Simulation summary

VO(PO4) [P4/n] / r²SCAN+rVV10 / elastic constant (C11): 209 GPa / elastic constant (C12): 17.8 GPa / elastic constant (C13): 25.6 GPa / elastic constant (C33): 50.7 GPa / elastic constant (C44): 40.7 GPa / elastic constant (C66): 82.3 GPa
ErNiP [P63/mmc] / r2SCAN meta-GGA / elastic constant (C11): 265 GPa / elastic constant (C12): 113 GPa / elastic constant (C13): 91.8 GPa / elastic constant (C33): 164 GPa / elastic constant (C44): 75.2 GPa
CrTeS [P3m1] / r²SCAN+rVV10 / elastic constant (C11): 91.2 GPa / elastic constant (C12): 39.7 GPa / elastic constant (C13): 23.4 GPa / elastic constant (C33): 36.5 GPa / elastic constant (C44): 9.7 GPa / elastic constant (C14): -4.4 GPa
BaSm2Ti3O10 [Cmcm] / r2SCAN meta-GGA / elastic constant (C44): 69.1 GPa / elastic constant (C55): 98.7 GPa / elastic constant (C66): 47.1 GPa